First-principles data

MgGeSSe (R3m, #160) | PBEsol | unit cell volume (hexagonal axes) 238.8 Å³ | number of atoms in the cell 12
Au4Pd4Pt (I4/mmm, #139) | r²SCAN | unit cell volume (18 atoms) 289.9 Å³